Computed values

Sr2ZrAlO6 [Fm-3m] by PET-OMAD-S (machine-learned potential) → unit-cell volume 494.0 Å³, number of atoms in the cell 40
orthorhombic CoAl3 [Cmcm, No. 63] by DFT (LDA) → unit cell volume (Z = 4) 210.7 Å³
orthorhombic trisodium vanadate [Pmn2_1, No. 31] by DFT-r2SCAN → conventional cell volume (Z = 2) 234.1 Å³
NiAuCu2 [R3m] by N12 → conventional cell volume (hexagonal axes, Z = 3) 156.6 Å³
trigonal K2RhO2F [P-3m1, No. 164] by PET-OMat-S (machine-learned potential) → cell volume (Z = 1) 86.58 Å³
cubic KNaRbIrH6 [F-43m, No. 216] by MS1 → unit cell volume (Z = 4) 592.4 Å³
monoclinic Pb6S2SeTe3 [C2/m, No. 12] by PET-OMat-S (machine-learned potential) → unit cell volume 758.4 Å³, number of formula units Z 2
cubic LiZrPtZn [F-43m, No. 216] by DFT-PBEsol → volume of the conventional unit cell 247.8 Å³, number of atoms in the cell 16
LiAlO2 [R3m] by MACE-MPA-0 (machine-learned potential) → unit cell volume (hexagonal axes) 125.4 Å³, number of atoms in the cell 12
orthorhombic Hf3Fe [Pnma, No. 62] by DFT-r2SCAN → volume of the unit cell (Z = 4) 307.0 Å³
hexagonal Sc6CoP2 [P-62m, No. 189] by DFT-r2SCAN → unit cell volume (9 atoms) 169.2 Å³, volume per atom 18.80 Å³
tetragonal In4AlAs5 [I-4, No. 82] by MACE-MPA-0+D3(BJ) (machine-learned potential) → cell volume V 547.4 Å³, number of atoms in the cell 20
orthorhombic HfP2Se6 [Fdd2, No. 43] by r2SCAN+rVV10 → unit cell volume 2090 Å³, number of atoms in the cell 72, volume per atom 29.03 Å³
cubic vanadium dioxide [Fm-3m, No. 225] by DFT-PBEsol → conventional cell volume (Z = 4) 103.6 Å³
tetragonal NaPtPS4 [I4/mcm, No. 140] by DFT-r2SCAN → unit-cell volume 666.5 Å³, number of atoms in the cell 28, volume per atom 23.80 Å³
monoclinic Na2In3Br4Cl [C2/m, No. 12] by DFT-PBEsol → unit-cell volume (20 atoms) 601.2 Å³, volume per atom 30.06 Å³
Fe6SnGe [P4/mmm] by DFT-r2SCAN → cell volume V 104.8 Å³, number of formula units Z 1
monoclinic ScIn3Al2N6 [Cm, No. 8] by DFT-r2SCAN → unit cell volume 325.3 Å³, number of atoms in the cell 24
SrNa2SiSSe3 [Cm] by DFT-PBEsol → cell volume V (Z = 2) 379.3 Å³
hexagonal W3OsC4 [P-6m2, No. 187] by DFT-r2SCAN → unit cell volume 82.16 Å³, number of atoms in the cell 8
monoclinic FeGaCl5 [C2/c, No. 15] by r2SCAN+U+rVV10 → unit cell volume 706.2 Å³, number of formula units Z 4
Mn3Co8Si5 [Pm-3m] by DFT-r2SCAN → unit-cell volume (Z = 1) 173.0 Å³, volume per atom 10.81 Å³
rhombohedral BiSbSTe2 [R3m, No. 160] by PET-OMat-S (machine-learned potential) → cell volume (hexagonal axes) 453.0 Å³, number of atoms in the cell 15
GaCrS3 [Pnma] by DFT-PBE → unit cell volume (Z = 4) 425.6 Å³
monoclinic Ag3Ru4Te8SBr [P2_1, No. 4] by r2SCAN+rVV10 → volume of the unit cell (68 atoms) 1540 Å³
antiperovskite Sr3SnO [Pm-3m] by AM05 → volume of the unit cell (Z = 1) 134.2 Å³
δ-tungsten mononitride [P-6m2, No. 187] by optB88-vdW → cell volume V (Z = 1) 20.61 Å³, volume per atom 10.31 Å³
SrPtAs [P-6m2] by r2SCAN+rVV10 → cell volume 69.87 Å³, number of formula units Z 1, volume per atom 23.29 Å³
tetragonal HgGaAlSe4 [I-4, No. 82] by r2SCAN+rVV10 → cell volume V (14 atoms) 353.6 Å³
orthorhombic Ta2NbN3 [Imm2, No. 44] by DFT-PBEsol → unit-cell volume 255.7 Å³, number of formula units Z 4, volume per atom 10.65 Å³
Ba2ZrNbO6 [P4/mmm] by SevenNet-0 (machine-learned potential) → cell volume (Z = 1) 148.7 Å³, volume per atom 14.87 Å³
rhombohedral LuAl3O6 [R3, No. 146] by PET-MAD-S 1.6+D3(BJ) (machine-learned potential) → unit-cell volume (hexagonal axes) 282.7 Å³, number of atoms in the cell 30, volume per atom 9.424 Å³